First-principles data

Formula & Space group & Theory & Density [g/cm³] & Energy above competing phases [meV/atom] & Cohesive energy [eV/atom] & States at Fermi level [per eV per atom] \\
\hline
PtPb₂ & #225 & r2SCAN & 13.13 & 8 & 4.00 & 0.45 \\